According to r²SCAN, triclinic Ag7NbS6 (P1, #1) has a density of states effective mass for electrons of 0.26 m0, an effective density of states in the conduction band at 300 K of 3.4e+18 cm⁻³, an energy difference between the first and second conduction bands of 0.37 eV, a mh* of 0.86 m0, a density-of-states mass md* for holes of 1.5 m0 and a NV (300 K) of 4.6e+19 cm⁻³.
At the r²SCAN level, trigonal LaMgCu2Ge2 (P-3m1, #164) shows an avg. Bader vol. (La) of 22.8 Å3, an avg. Bader vol. (Mg) of 5.7 Å3, an avg. Bader vol. (Cu) of 17.2 Å3 and an avg. Bader vol. (Ge) of 23.9 Å3.
At the PBEsol level, orthorhombic SiO2 (C2221, #20) shows an elastic-constant Debye temperature TD of 447.0 K. In the lab, SiO2 (amorphous) shows a Debye temperature of 495 K (from elastic constants).
At the r²SCAN level, monoclinic Sc2Ni6Si (C2/m, #12) shows a nearest-neighbour Ni–Si distance of 2.23 Å and a nearest-neighbour Sc–Ni distance of 2.65 Å.
At the r²SCAN level, tetragonal FePt2 (I4/mmm, #139) (remark: has imaginary modes; without LO-TO splitting) shows a highest phonon wavenumber at q = 0 (without LO–TO splitting) of 264 cm-1.
According to r²SCAN+rVV10, TiTc (100)/CdTe (100) (remark: this method failed a lab check: work of separation) has an interfacial work of separation of 2.51 J/m^2.
According to r²SCAN+rVV10, monoclinic La3Si3Cl2 (C2/m, #12) has a number of electrons in occupied 5d states per La atom of 2.0, a La 5d-band center vs. EF (occupied states) of -3.01 eV, a number of electrons in occupied 4f states per La atom of 0.2, a La 4f-band center vs. EF (occupied states) of -2.45 eV, a number of electrons in occupied 3p states per Si atom of 2.8 and a Si 3p-band center vs. EF (occupied states) of -2.89 eV.
At the LDA level, monoclinic Na2BaGaAlO2N2 (P2/m, #10) shows a bulk modulus K of 101 GPa.
At the r²SCAN level, TaSbO4F2 (C2/m) shows a theoretical density of 5.70 g/cm3 and an atomization energy per atom of 5.43 eV atom⁻¹.
At the HSE06+D3 level, monoclinic Hf3PtS2Se6 (P2/m, #10) (ε_[010] = +0.5%, uniaxial) shows a calculated direct gap Eg,dir of 0.945 eV, an E_strained − E_unstrained of 0.225 meV atom⁻¹ and a σ (uniaxial, tension positive) of 0.664 GPa.
At the PBEsol level, tetragonal LaPtIrP2 (I-4m2, #119) shows a lowest optical phonon frequency at Γ (imaginary shown as negative) of 83.91 cm-1, a phonon-limited basal-plane resistivity at 300 K of 88.62 μΩ-cm, a phonon resistivity ρph parallel to c at T = 300 K of 114.0 μΩ-cm, an electron-phonon coupling parameter of 1.124 and an electronic mean free path at T = 300 K of 1.948 nm.
At the r²SCAN+rVV10 level, Zr3Bi2Sb (Cmcm) shows a ΔHf of -0.63 eV atom⁻¹.